MnCo3Al2 intermetallic [P4/mmm]
functional: r2SCAN
vibrational entropy at 50 K: 3.6 J/(mol K)
vibrational entropy at 100 K: 25.2 J/(mol K)
vibrational entropy at 200 K: 85.2 J/(mol K)
vibrational entropy at 298 K: 133.8 J/(mol K)
vibrational entropy at 600 K: 231.0 J/(mol K)
vibrational entropy at 1000 K: 306.0 J/(mol K)

TiPd4Zn3 intermetallic [I4/mmm]
functional: r2SCAN
energy above the convex hull: 7 meV per atom
E_coh: 3.80 eV per atom
electronic DOS g(EF): 0.27 per eV per atom
Sommerfeld parameter γ from the bare DOS at EF: 5.12 mJ/(mol K²)
mass density: 9.74 g/cm3

silver protactinium fluoride Ag2PaF8 [Fmm2]
functional: r2SCAN
energy above the convex hull: 0.0 meV per atom
E_coh: 4.54 eV per atom
electronic DOS g(EF): 0.07 per eV per atom
Sommerfeld parameter γ from the bare DOS at EF: 1.8 mJ/(mol K²)
mass density: 5.93 g/cm3
energy of formation including the spin-orbit interaction: -2.809 eV per atom

BaPdAu2 intermetallic [R-3m]
functional: r2SCAN
energy above the convex hull: 100 meV per atom
E_coh: 3.82 eV per atom
electronic DOS g(EF): 0.52 per eV per atom
Sommerfeld parameter γ from the bare DOS at EF: 4.92 mJ/(mol K²)
mass density: 10.34 g/cm3
energy of formation including the spin-orbit interaction: -0.576 eV per atom

lanthanum iridium antimonide LaIrSb [I41md]
functional: r²SCAN+rVV10
energy above the convex hull: 69 meV per atom
E_coh: 5.83 eV per atom
electronic DOS g(EF): 0.45 per eV per atom
Sommerfeld parameter γ from the bare DOS at EF: 3.15 mJ/(mol K²)
mass density: 10.06 g/cm3
energy of formation including the spin-orbit interaction: -0.941 eV per atom

BaY6Si3B6O24F2 [P3m1]
functional: r2SCAN
CV at 50 K: 76 J/(mol K)
CV at 100 K: 235 J/(mol K)
CV at 200 K: 491 J/(mol K)
CV at 298 K: 659 J/(mol K)
CV at 600 K: 903 J/(mol K)
CV at 1000 K: 987 J/(mol K)

CrFePd14 intermetallic [P4/mmm]
functional: r2SCAN
energy above the convex hull: 12 meV per atom
E_coh: 4.19 eV per atom
electronic DOS g(EF): 1.07 per eV per atom
Sommerfeld parameter γ from the bare DOS at EF: 40.5 mJ/(mol K²)
mass density: 11.24 g/cm3

Ir3Co [I4/mmm], +2% uniaxial strain along [001], other dimensions held
functional: PBEsol+DMFT
Sommerfeld coefficient γ: 16.044 mJ/(mol K²)

LiRh31 intermetallic [Pm-3m], element: Li
functional: r²SCAN, harmonic
upper edge divided by lower edge of the lowest-frequency gap in the r2SCAN phonon spectrum (set to 1 without a gap): 1.67
zero-point energy (r2SCAN): 33.4 meV per atom
vibrational entropy S_vib at 298 K (r2SCAN): 973 J/(mol K)
average vibrational frequency of Li (r2SCAN): 401 1/cm
lithium mean force constant ⟨F⟩ calculated with r2SCAN: 66 N/m
RMS displacement of Li along one axis at 0 K (r2SCAN): 0.0789 Å

Zn2Ga3Al6 intermetallic [R-3m]
functional: r2SCAN
energy above the convex hull: 66 meV per atom
E_coh: 2.93 eV per atom
electronic DOS g(EF): 0.34 per eV per atom
Sommerfeld parameter γ from the bare DOS at EF: 8.9 mJ/(mol K²)
mass density: 4.73 g/cm3

SrCu2(BO3)2 [I-42m]
functional: r2SCAN
CV at 50 K: 40 J/(mol K)
CV at 100 K: 89 J/(mol K)
CV at 200 K: 148 J/(mol K)
CV at 298 K: 184 J/(mol K)
CV at 600 K: 236 J/(mol K)
CV at 1000 K: 258 J/(mol K)

Nb6PtAl intermetallic [Pm-3]
functional: PBEsol+DMFT
Sommerfeld coefficient γ: 40.912 mJ/(mol K²)